Calculated properties

r²SCAN+rVV10 with HSE06 band edges gives P-4m2 Ga2AsP(001) [zincblende (100)] on I4/mmm SnF4(001), fit 2 a valence band offset of Ga2AsP with respect to SnF4 of 5.42 eV and a conduction band offset of Ga2AsP with respect to SnF4 of 1.64 eV.
r²SCAN gives Ta5As4 (I4/m, No. 87) a heat of formation of -0.6 eV per atom.
r²SCAN predicts that ScZr2InC (P4/mmm, No. 123) has an imaginary dielectric function ε2 (interband only) at 3 eV of 17 and an imaginary dielectric function ε2 (interband only) at 5 eV of 8.2.
HISS gives LaNiO4 (P-1, No. 2) (+2% uniaxial strain along [001], other dimensions held) a magnetization M of 0.2 μB per atom.
r²SCAN+U predicts that A-site-ordered perovskite CaCu3Mn4O12 has a K/μ of 1.67, a speed of sound (longitudinal) of 8.33 km/s, a S-wave velocity VS of 4.81 km/s, a vm of 5.34 km/s, a Debye temperature TD of 755 K and a lower limit of lattice thermal conductivity of 2.3 W/(m K).
r²SCAN with HSE06 band edges gives a magnesium vacancy defect in MgZn2Se3 (Cc, No. 9) a free-to-bound emission linewidth at 300 K (electron capture in charge state -1) of 0.36 eV.
r²SCAN gives antiperovskite Y3SnC a heat of formation of -0.8 eV per atom.
WC predicts that Ga2AlPAs2 (P3m1, No. 156) (+0.75% biaxial strain in the (0001) plane) has a computed bandgap of 0.9 eV.
r²SCAN, at 300 K with vibrations predicts that Hf4GeSi3 (P21/m) has a vibrationally corrected r²SCAN volume at 300 K of 17.37 Å³/atom.
r²SCAN+SOC predicts that n-type conduction in Na2Te2O7 (Imma, No. 74) has a peak thermoelectric power factor per relaxation time at 300 K of 2.8 ×10¹⁰ W/(m K² s), a peak thermoelectric power factor per relaxation time at 600 K of 7.6 ×10¹⁰ W/(m K² s) and a peak thermoelectric power factor per relaxation time at 900 K of 14 ×10¹⁰ W/(m K² s).
r²SCAN+SOC gives CsZn2Br5 (P2_1/m, No. 11) a r2SCAN-calculated gap including spin-orbit effects of 3.72 eV.
r²SCAN gives Sc6IrCu2 (Immm) a Sc 3d PDOS per atom integrated over occupied states of 1.9, a centroid of the occupied Sc 3d PDOS (EF = 0) of -1.47 eV, an Ir 5d PDOS per atom integrated over occupied states of 8.1, a centroid of the occupied Ir 5d PDOS (EF = 0) of -2.85 eV, a Cu 3d PDOS per atom integrated over occupied states of 9.7 and a centroid of the occupied Cu 3d PDOS (EF = 0) of -3.55 eV.
r²SCAN+rVV10 gives NiPtBi4 (P2/m) a 450 nm reflectance of 62 %, a 550 nm reflectance of 66 %, a 633 nm reflectance of 63 % and a 650 nm reflectance of 63 %.
r²SCAN+rVV10 gives Fr3TcO4 (Pmn2_1, No. 31) an average net Bader charge per Fr atom of 0.85 e, an average net Bader charge per Tc atom of 2.10 e and an average net Bader charge per O atom of -1.16 e.
HSE predicts that a (001) slab of Sr2MnWO6 (P2_1/c, No. 14) (terminated by 2 O, with MnW beneath, from the bulk band edges) has a VBM depth below vacuum of 5.8 eV.
r²SCAN shifted to the HSE06 gap predicts that FeON (I4/mmm, No. 139) has a computed optical absorption onset relative to Eg of 0.29 eV, an absorption threshold for vertical transitions at α = 10 μm⁻¹ of 1.87 eV and an ideal solar cell efficiency η (thickness L = 0.5 μm, direct absorption) of 22.4 %.